Computed values

compound	space group	functional	N_5d(E$_F$) of Ba in states/(eV·Ba atom)	N_4d(E$_F$) of Pd in states/(eV·Pd atom)	N_4s(E$_F$) of Ge in states/(eV·Ge atom)	N_4p(E$_F$) of Ge in states/(eV·Ge atom)
Pd$_7$Ba$_3$Ge$_4$	C2/m, #12	r2SCAN meta-GGA	0.44	0.26	0.038	0.76